DFT results

r2SCAN predicts that monoclinic Na2Zn2TeO6 (space group C2/m) has an energy above the hull (EAH) of 0.0 meV per atom, an E_coh of 3.82 eV atom⁻¹, a density of 5.03 g/cc and a SOC-corrected formation energy of -1.594 eV atom⁻¹.